| Formula | Symmetry | Theory | Compression modulus [GPa] | lab value |
|---|---|---|---|---|
| Ag2TiTe3 | C2/m | r2SCAN+rVV10 | 43 | - |
| perovskite LiNiH3 | - | PET-OMat-S (machine-learned potential) | 95 | - |
| Mg24Zn7MnTe32 | P-43m, cubic | r2SCAN+rVV10 | 41 | - |
| SrLaAu2 | Amm2, orthorhombic | DFT-r2SCAN | 55 | - |
| VHf3NbC5 | Imm2, orthorhombic | DFT-PBEsol | 270 | - |
| ordered NiGe0.5Si0.5 | P2_1/m, monoclinic | DFT-r2SCAN | 163 | - |
| KNaSmTaO5 | P4/nmm | DFT-r2SCAN | 86 | - |
| ZnBeTe2 | P-4m2, tetragonal | DFT-r2SCAN | 54 | - |
| MoZrSnSe6 | R3, rhombohedral | rVV10 | 31 | - |
| ScCo6P4 | P-6m2 | DFT-r2SCAN | 216 | - |
| PtC10N2H8Cl4 | P-1 | r2SCAN+rVV10 | 14 | - |
| Ga2(TeO3)3·3H2O | R3c, rhombohedral | DFT-r2SCAN | 50 | - |
| Y2PdAl | P4/mmm, tetragonal | DFT-r2SCAN | 77 | - |
| HfZrSbAs | P-6m2 | DFT-r2SCAN | 117 | - |
| wurtzite gallium nitride | - | MS2 | 192 | bulk modulus = 188 GPa (hexagonal) |
| Zr2Rh6H | Fm-3m, cubic | DFT-r2SCAN | 233 | - |
| KNaCdSnS4 | I-4, tetragonal | r2SCAN+rVV10 | 30 | - |
| Fe2Ga3 | P-3m1, trigonal | DFT-r2SCAN | 108 | - |
| betaI-lithium cobalt silicate | - | r2SCAN+U | 97 | - |
| FeRh3Bi8 | Cm, monoclinic | r2SCAN+rVV10 | 86 | - |
| BaMo4N6 | Pmm2, orthorhombic | DFT-r2SCAN | 208 | - |
| Ni3Zn2Ga2 | R-3m, rhombohedral | DFT-r2SCAN | 144 | - |
| Na2YInO4 | P2/m | DFT-PBEsol | 92 | - |
| Sn6Ge5C | P3m1, trigonal | PET-MAD-S 1.6 (machine-learned potential) | 51 | - |
| BaGa2TeO6 | C2/c | DFT-r2SCAN | 59 | - |
| PtSnO4 | I41md | DFT-r2SCAN | 228 | - |
| Zr2Ti2Zn | C2/c, monoclinic | DFT-r2SCAN | 96 | - |
| HgZn2SSe2 | Cm | Stillinger-Weber (force field) | 69 | - |
| CuNi3O4 | Fmmm, orthorhombic | MACE-MPA-0 (machine-learned potential) | 109 | - |
| ScHfS3 | P2_1/m, monoclinic | DFT-r2SCAN | 65 | - |
| PdNiSi4 | R-3m, rhombohedral | DFT-HSE06 | 149 | - |
| HfPd9Bi2 | P4/mmm, tetragonal | DFT-r2SCAN | 150 | - |